Ca2Al2Hf2O9 (Pbcn, #60), oxygen-site nitrogen (NO), site 4c at 0 0.48 0.25, in the growth that favours it most | r2SCAN with HSE06 band edges | formation energy (charge 0, Fermi level at VBM) 2.28 eV | formation energy (charge -1, Fermi level at VBM) 4.77 eV
Rb2Cd(SeO3)2 (R-3m), Cd vacancy, in the growth that favours it most | r2SCAN with HSE06 band edges (remark: further charges may be stable) | formation energy (charge +3, Fermi level at VBM) 2.80 eV | formation energy (charge +2, Fermi level at VBM) 2.81 eV | formation energy (charge +1, Fermi level at VBM) 3.22 eV | formation energy (charge 0, Fermi level at VBM) 3.86 eV | formation energy (charge -1, Fermi level at VBM) 4.01 eV | formation energy (charge -2, Fermi level at VBM) 6.04 eV